Measured properties

Experiments find that Na (cast sample, may be mixed bcc and hcp phases after cooling, 0.15 to 1 K) has a Sommerfeld coefficient of 1.45 mJ/(mol K²).
Experiment gives Rh0.9Cu0.1 a Sommerfeld coefficient of 3.1 mJ/(mol K²).
Experiments find that Ga (normal state, superconductivity quenched by magnetic field below Tc) has a Sommerfeld coefficient of 0.6 mJ/(mol K²).
Experiment gives TlV6S8 (P63, polycrystal, Nb3Te4 type, approximate, large error from narrow normal-state range) a Sommerfeld coefficient of 160 mJ/(mol K²).
Experiments find that URu2Si2 (approximate) has a Sommerfeld coefficient of 50 mJ/(mol K²).
Experiment gives Tl a Sommerfeld coefficient of 1.47 mJ/(mol K²).
Experiments find that Hf0.5Zr0.5V2 (Laves phase) has a Sommerfeld coefficient of 84.9 mJ/(mol K²).
Experiments find that CeCu2Ge2 has a Sommerfeld coefficient of 100 mJ/(mol K²).